Calculated properties

1. Ni6SbSe2 in I4mm: r²SCAN unit cell volume 250.4 Å³, number of formula units Z 2, volume per atom 13.91 Å³
2. FeB-type LaSi: RPBE unit cell volume (8 atoms) 210.1 Å³
3. monoclinic Zr$_4$TiCrN$_6$ in C2/m, no. 12: r²SCAN unit cell volume (Z = 2) 277.2 Å³
4. orthorhombic SnSe in Pnma, no. 62: SCAN unit cell volume 223.1 Å³, number of formula units Z 4, volume per atom 27.89 Å³
5. L12 TiRh$_3$: PBE unit cell volume 57.12 Å³, number of formula units Z 1
6. alpha-SnS in Pnma, no. 62: optB86b-vdW unit cell volume (Z = 4) 195.1 Å³
7. hexagonal BaInBO$_3$F$_2$ in P-62c, no. 190: revPBE unit cell volume 235.9 Å³, number of formula units Z 2, volume per atom 14.75 Å³
8. Ni4H5 in R-3m: r²SCAN unit cell volume (hexagonal axes, Z = 3) 161.5 Å³
9. rhombohedral Na$_2$HfWO$_6$ in R-3, no. 148: PBE unit cell volume (hexagonal axes, Z = 3) 369.8 Å³, volume per atom 12.33 Å³
10. tetragonal TiW$_2$Re$_4$ in I4mm, no. 107: PBEsol unit cell volume (Z = 2) 210.0 Å³, volume per atom 15.00 Å³
11. orthorhombic Dy$_2$CuO$_4$ in Cmce, no. 64: PBEsol unit cell volume (Z = 4) 342.2 Å³
12. monoclinic Ca$_8$PdAu$_2$ in Cm, no. 8: r²SCAN unit cell volume 708.8 Å³, number of atoms in the cell 22, volume per atom 32.22 Å³
13. tetragonal ordered GaP$_{0.5}$Sb$_{0.5}$ in P-4m2, no. 115: MACE-MPA-0 (machine-learned potential) unit cell volume (4 atoms) 99.84 Å³, volume per atom 24.96 Å³
14. orthorhombic Fr$_2$ZnCdSb$_2$ in Amm2, no. 38: PET-MAD-S 1.6 (machine-learned potential) unit cell volume 480.0 Å³, number of formula units Z 2
15. 1:2 ordered perovskite Ba$_3$MgNb$_2$O$_9$: BLYP unit cell volume 218.8 Å³, number of formula units Z 1, volume per atom 14.59 Å³
16. RbLiF2 in Cmce: PBE unit cell volume (32 atoms) 534.1 Å³